With r2SCAN meta-GGA, we obtain for orthorhombic PtRh$_{2}$Te$_{2}$ (Ibam) an imaginary part of the interband dielectric function at 0.5 eV of 50, an imaginary part of the interband dielectric function at 0.75 eV of 43, an imaginary part of the interband dielectric function at 1 eV of 38, an imaginary part of the interband dielectric function at 1.25 eV of 36, an imaginary part of the interband dielectric function at 1.5 eV of 30 and an imaginary part of the interband dielectric function at 2 eV of 23.
With r²SCAN+rVV10 with HSE06 band edges, we obtain for tungsten disulfide (0001) [P6$_{3}$/mmc] covered by chromium monoboride (021) [Cmcm] (remark: this method failed a lab check: a barrier's change between two metals on one substrate) a barrier height Φ$_{Bn}$ of 0.70 eV and a barrier height Φ$_{Bp}$ of 0.81 eV.
Calculations on CdInPSe (R3m) with r²SCAN+rVV10 yield an average Bader volume of Cd of 21.9 Å3, an average Bader volume of In of 21.8 Å3, an average Bader volume of P of 30.3 Å3 and an average Bader volume of Se of 33.3 Å3.
Calculations on the In$_{0.125}$Al$_{0.875}$P$_{0.6875}$Sb$_{0.3125}$–germanium heterointerface on AlAs$_{0.875}$Sb$_{0.125}$(110) with HSE06+SOC yield a valence band step from the second layer to the first layer of -0.883 eV, a calculated energy gap of the first layer of 1.49 eV and a calculated energy gap of the second layer of 0.466 eV.